Computed values

Calculations on Hf2VNi2Pd2As4 [Pm, No. 6] with r2SCAN meta-GGA yield an electronic density of states N(EF) with SO coupling of 0.27 per eV per atom.
With r2SCAN meta-GGA, we obtain for TiSnS2 [P6_3/mmc, No. 194] an electronic density of states N(EF) with SO coupling of 0.32 per eV per atom.